Compound & Symmetry & Theory & Result \\
\hline
TiAlPbLaO$_{6}$ & #216 & DFT (PBE) & unit-cell volume 470.7 Å³; number of formula units Z 4 \\
InTaF$_{6}$ & #225 & r²SCAN+SOC & unit cell volume (Z = 4) 821.5 Å³ \\
Cd4MgS3Te2 & I4mm & DFT-LDA & unit-cell volume (20 atoms) 443.8 Å³ \\
In3Al2AsSb4 & R3m & r²SCAN+SOC & unit cell volume (hexagonal axes) 942.9 Å³; number of atoms in the cell 30 \\